Simulation summary

At the r²SCAN with HSE06's shift level, a-Si-Sr-Al-O (cation ratio Si:Sr:Al = 51:34:15) (remark: a learned potential made the glass) shows a calculated E<sub>g</sub> (Tauc) of 6.234 eV and an optical constant n at 633 nm of 1.613.